Calculated properties

With r2SCAN+rVV10, we obtain for RbCsSe₂ in P6̄2m, hexagonal a convex hull distance ΔE_hull of 24 meV per atom, an energy of cohesion of 2.88 eV/atom and a density of 3.80 g/cm³.
With r2SCAN+rVV10, we obtain for C20H13Cl2N3 in P-1 a convex hull distance ΔE_hull of 290 meV per atom, an energy of cohesion of 5.29 eV/atom and a density of 1.54 g/cm³.
Calculations on AgBrCl6 in P-1 with r2SCAN+rVV10 yield a convex hull distance ΔE_hull of 85 meV per atom, an energy of cohesion of 1.81 eV/atom and a density of 3.29 g/cm³.
Calculations on RhSbO₄ in P2₁/c, monoclinic with r²SCAN yield a convex hull distance ΔE_hull of 5 meV per atom, an energy of cohesion of 4.52 eV/atom, a density of 7.14 g/cm³ and a formation enthalpy with spin-orbit coupling of -1.295 eV/atom.
With r2SCAN+rVV10, we obtain for C₁₅H₁₀N₄O₂ in P1̄, triclinic a convex hull distance ΔE_hull of 234 meV per atom, an energy of cohesion of 5.38 eV/atom and a density of 1.61 g/cm³.
Calculations on SrPbTe2 in R-3m with r2SCAN+rVV10 yield a convex hull distance ΔE_hull of 27 meV per atom, an energy of cohesion of 3.75 eV/atom, a density of 6.37 g/cm³ and a formation enthalpy with spin-orbit coupling of -1.183 eV/atom.
With r²SCAN, we obtain for Th(SeO3)(SeO4) in P21/c a convex hull distance ΔE_hull of 0.0 meV per atom, an energy of cohesion of 4.90 eV/atom, a density of 5.57 g/cm³ and a formation enthalpy with spin-orbit coupling of -1.811 eV/atom.
With r2SCAN+U, we obtain for Ni₂AgKF₆ in P4/mmm, tetragonal a convex hull distance ΔE_hull of 14 meV per atom and a density of 4.99 g/cm³.
Calculations on NpPO4 in P21/c with r2SCAN+U yield a convex hull distance ΔE_hull of 0.0 meV per atom and a density of 7.31 g/cm³.
With r²SCAN, we obtain for Rb2Sr(SeO4)2 in R-3m a convex hull distance ΔE_hull of 0.0 meV per atom, an energy of cohesion of 4.09 eV/atom and a density of 4.29 g/cm³.
Calculations on Sc₃BS₆ in Cmc2₁, orthorhombic with r²SCAN yield a convex hull distance ΔE_hull of 94 meV per atom, an energy of cohesion of 5.28 eV/atom and a density of 3.02 g/cm³.
Calculations on PaGa₂TlCl₈ in P2/m, monoclinic with r2SCAN+rVV10 yield a convex hull distance ΔE_hull of 136 meV per atom, an energy of cohesion of 3.67 eV/atom, a density of 3.85 g/cm³ and a formation enthalpy with spin-orbit coupling of -1.513 eV/atom.
With r²SCAN, we obtain for VPaAlO₆ in P312, trigonal a convex hull distance ΔE_hull of 26 meV per atom, an energy of cohesion of 6.79 eV/atom, a density of 6.67 g/cm³ and a formation enthalpy with spin-orbit coupling of -3.281 eV/atom.
With r2SCAN+rVV10, we obtain for CuBiSrTe₃ in P2₁/m, monoclinic a convex hull distance ΔE_hull of 53 meV per atom, an energy of cohesion of 3.44 eV/atom, a density of 6.53 g/cm³ and a formation enthalpy with spin-orbit coupling of -0.709 eV/atom.
Calculations on K4BaPu3O12 in Im-3m with r²SCAN yield a convex hull distance ΔE_hull of 39 meV per atom, an energy of cohesion of 5.06 eV/atom, a density of 6.07 g/cm³ and a formation enthalpy with spin-orbit coupling of -2.669 eV/atom.
With r²SCAN, we obtain for Cr₂OSe in P2₁/m, monoclinic a convex hull distance ΔE_hull of 166 meV per atom, an energy of cohesion of 4.30 eV/atom and a density of 5.39 g/cm³.